Computed values

We ran PBEsol on NiAl₅ [#12] and found that its conventional cell volume is 175.3 Å³ and its number of formula units Z is 2.